First-principles data

Crystal	Symmetry	Functional	Result
Zr3Si2	P4/mbm	r2SCAN meta-GGA	modulus of elasticity in shear 94 GPa; Young's modulus 231 GPa
MnSi2O5	C2/c	r²SCAN+U	modulus of elasticity in shear 71.8 GPa; Young's modulus 187 GPa; negative ratio of transverse to axial strain 0.30; calculated density 4.08 g/cm^3; bulk modulus 137 GPa; universal anisotropy index A^U 4.2
Sc₁₇Ti₁₈N₃₆	I4̄m2	DFT (PBEsol)	modulus of elasticity in shear 185 GPa; Young's modulus 446 GPa
SrCu₃Sn₄O₁₂	Im3̄	r2SCAN meta-GGA	modulus of elasticity in shear 98.0 GPa; Young's modulus 252 GPa; negative ratio of transverse to axial strain 0.29; calculated density 6.89 g/cm^3; bulk modulus 199 GPa; universal anisotropy index A^U 0.10
Ca₃Ni₄B₄N₃	I4/mmm	r2SCAN meta-GGA	modulus of elasticity in shear 84 GPa; Young's modulus 212 GPa
La₃Bi₂Te	C2/m	r2SCAN meta-GGA	modulus of elasticity in shear 30 GPa; Young's modulus 75 GPa
Ca2Pd5In	I4/mmm	r2SCAN meta-GGA	modulus of elasticity in shear 44.9 GPa; Young's modulus 118 GPa; negative ratio of transverse to axial strain 0.31; calculated density 8.49 g/cm^3; bulk modulus 104 GPa; universal anisotropy index A^U 0.54
Na₂Cd(PO₄)F	Pnma	r2SCAN meta-GGA	modulus of elasticity in shear 38.7 GPa; Young's modulus 99.3 GPa; negative ratio of transverse to axial strain 0.28; calculated density 4.02 g/cm^3; bulk modulus 74.4 GPa; universal anisotropy index A^U 0.15